C₃N₆Sc₂ in No. 167; DFT-r2SCAN; mean on site force constant (Sc) 217 N/m; mean on site force constant (C) 897 N/m; mean on site force constant (N) 524 N/m
π-Al₉FeMg₃Si₅; DFT-r2SCAN; mean on site force constant (Mg) 55 N/m; mean on site force constant (Fe) 285 N/m; mean on site force constant (Al) 109 N/m; mean on site force constant (Si) 118 N/m
CrO₄Sc in No. 70; r²SCAN+U; mean on site force constant (Sc) 161 N/m; mean on site force constant (Cr) 717 N/m; mean on site force constant (O) 229 N/m
Cs₄F₁₀Zn₃ in No. 64; DFT-r2SCAN; mean on site force constant (Cs) 39 N/m; mean on site force constant (Zn) 178 N/m; mean on site force constant (F) 78 N/m
Nd₂O₂S in No. 164; DFT-r2SCAN; mean on site force constant (Nd) 205 N/m; mean on site force constant (O) 149 N/m; mean on site force constant (S) 104 N/m
O₅SiY₂ in No. 14; DFT-r2SCAN; mean on site force constant (Y) 229 N/m; mean on site force constant (Si) 744 N/m; mean on site force constant (O) 262 N/m
MgS₅Zn₄ in No. 156; DFT-r2SCAN; mean on site force constant (Mg) 132 N/m; mean on site force constant (Zn) 108 N/m; mean on site force constant (S) 147 N/m
B2 RhAl in Pm-3m; DFT-r2SCAN; mean on site force constant (Rh) 200 N/m; mean on site force constant (Al) 152 N/m
AsCNb₂ MAX phase in No. 194; DFT-r2SCAN; mean on site force constant (Nb) 236 N/m; mean on site force constant (C) 217 N/m; mean on site force constant (As) 192 N/m
MnAl2Te4 in I-4; r²SCAN+rVV10; mean on site force constant (Mn) 89 N/m; mean on site force constant (Al) 134 N/m; mean on site force constant (Te) 109 N/m
GaO₁₂Ru₂Sr₆ in No. 12; DFT-r2SCAN; mean on site force constant (Sr) 108 N/m; mean on site force constant (Ga) 245 N/m; mean on site force constant (Ru) 532 N/m; mean on site force constant (O) 156 N/m
α-Cr₂O₃; r²SCAN+U; mean on site force constant (Cr) 355 N/m; mean on site force constant (O) 253 N/m